Computed values

- Y6Sn2SbSe3 [C2/m]: r2SCAN+rVV10 unscreened Drude plasma frequency ħω_p 3.17 eV, smallest eigenvalue of the unscreened plasma frequency tensor 3.05 eV, lowest plasmon energy ħω_pl 15.25 eV, fraction of incident sunlight absorbed by an opaque specimen 61 %, visible transmittance T<sub>vis</sub> at a film thickness of 10 nm 39 %, bandwidth of hyperbolic dispersion 0.00 eV
- Sr2NiCuSb2 [P-6m2]: r2SCAN+rVV10 unscreened Drude plasma frequency ħω_p 3.12 eV, smallest eigenvalue of the unscreened plasma frequency tensor 0.53 eV, lowest plasmon energy ħω_pl 12.36 eV, fraction of incident sunlight absorbed by an opaque specimen 60 %, visible transmittance T<sub>vis</sub> at a film thickness of 10 nm 44 %, bandwidth of hyperbolic dispersion 0.18 eV